DFT results

Ba2GdCl7 (P21/c), (010) surface, ending in Ba over Cl and Cl, from the bulk band edges
functional: HSE06
valence band maximum below the vacuum level: 7.11 eV

Pd4Au (Immm, #71)
functional: r2SCAN
absolute value of the spin moment μ_S at the Pd site (SOC included): 0.30 μ_B
total m_s (with SOC): 1.20 μB per formula unit

KBa2CoO4 (I4/mmm, #139)
functional: r2SCAN+U
V_zz at the K nucleus: 7.60 ×10²¹ V/m²
(V_xx − V_yy)/V_zz at the K site: 0.00
abs(C_Q) for K: 11.1 MHz
highest nuclear quadrupole resonance frequency of potassium: 5.54 MHz
V_zz at the Ba nucleus: -4.07 ×10²¹ V/m²
(V_xx − V_yy)/V_zz at the Ba site: 0.00

Mg15BeO16 (F-43m, #216)
functional: r2SCAN0
calculated E_g: 6.30 eV